Simulation summary

r2SCAN meta-GGA gives CsLu7Se11 (space group Cmce, orthorhombic) a cell volume (152 atoms) of 4356 Å³.
r2SCAN+rVV10 gives Hf3N2 (space group R-3c) a unit-cell volume (hexagonal axes, 30 atoms) of 411.6 Å³.
PET-OMAD-S (machine-learned potential) gives In3Ga3WO12 (space group R3, rhombohedral) a unit-cell volume (hexagonal axes) of 646.5 Å³ and a number of atoms in the cell of 57.
HSEsol gives Ag2CdGeS3Se (space group Cm, monoclinic) a unit cell volume (Z = 2) of 369.2 Å³.
r2SCAN meta-GGA gives Rh2Pt8Si5 (space group I4/mmm, tetragonal) a volume of the unit cell (Z = 2) of 454.2 Å³ and a volume per atom of 15.14 Å³.
r2SCANh gives BaCuSF (barium copper sulfide fluoride) (space group Cmcm, orthorhombic) a unit cell volume of 361.3 Å³, a number of formula units Z of 4 and a volume per atom of 22.58 Å³.
DFT (PBEsol) gives La3RhCd3Sn2 (space group P-62m, hexagonal) a unit-cell volume (Z = 1) of 226.9 Å³.
SevenNet-l3i5 (machine-learned potential) gives Bi3AsSe3O4 (space group Amm2, orthorhombic) a volume of the conventional unit cell (Z = 2) of 431.2 Å³.